Within r2SCAN meta-GGA, rock-salt YN is found to have an energy given off on taking up solid Cu of 0.00 eV per Cu atom and a mass that the first step takes up as Cu of 0.0 %.